Formula	Space group	Functional	Magnetic moment [μB/formula unit]
BaSrNbMoO6	P4/nmm	r²SCAN	0.00
Cs2Fe2As2O7	Imm2	r²SCAN	0.00
ScTiV2O6	R3	r²SCAN+U	0.00
MnSb2O4	P42/mbc	r²SCAN	0.00